When C30H20 in P-1 is calculated with r²SCAN+D3(BJ) (remark: doubtful: the cell isn't fully relaxed), the cell volume V is 962.0 Å³ and the number of formula units Z is 2.
We ran r²SCAN+rVV10 on chalcopyrite silver aluminum disulfide in I-42d and found that its cell volume V is 335.0 Å³ and its number of formula units Z is 4.
When Rb2Zn2OSe2 in C2/m is calculated with PBEsol, the cell volume V (Z = 2) is 328.1 Å³ and the volume per atom is 23.43 Å³.
We ran vdW-DF-cx on Ag2CuAuSb2 in P-4m2 and found that its cell volume V is 119.9 Å³ and its number of formula units Z is 1.
We ran LDA on vacancy-ordered double perovskite cesium hexabromotellurate and found that its cell volume V (Z = 4) is 1177 Å³ and its volume per atom is 32.71 Å³.
We ran r²SCAN on BaIr2Ge2 in I4/mmm and found that its cell volume V is 213.5 Å³, its number of formula units Z is 2 and its volume per atom is 21.35 Å³.
When Y4Lu2WO12 in P-1 is calculated with PBEsol, the cell volume V (19 atoms) is 248.3 Å³.
We ran r²SCAN+D3(BJ) on C8H7BrO2 in P-1 and found that its cell volume V is 374.5 Å³, its number of formula units Z is 2 and its volume per atom is 10.40 Å³.
We ran r²SCAN on Cs5MnO4 in P-1 and found that its cell volume V (20 atoms) is 574.6 Å³.
When OsHBr6 in C2/m is calculated with PET-OMat-S+D3(BJ) (machine-learned potential), the cell volume V (Z = 2) is 430.1 Å³ and the volume per atom is 26.88 Å³.
We ran PBEsol on MgZn3Se4 in R3m and found that its cell volume V (hexagonal axes) is 559.8 Å³ and its number of formula units Z is 3.
We ran PET-OMat-S (machine-learned potential) on Hf5MnFe4 in P4/mmm and found that its cell volume V is 154.3 Å³ and its number of formula units Z is 1.